{"formula": "aluminum silicide (Al₅Si)", "sg": "P4/mmm", "xc": "DFT (r2SCAN)", "magnetic moment [μ_B/atom]": 0.00}
{"formula": "Sc₄NCl₆", "sg": "Pbam", "xc": "DFT (r2SCAN)", "Drude plasma frequency [eV]": 1.71, "square root of the mean-square Fermi velocity [×10⁵ m/s]": 2.49, "ρ0 × λ [×10⁻¹⁶ Ω m²]": 48.5, "plasma frequency along the direction where it is lowest [eV]": 0.49, "highest plasma frequency ωp in any direction [eV]": 2.88, "ρλ product along the best axis [×10⁻¹⁶ Ω m²]": 17.4}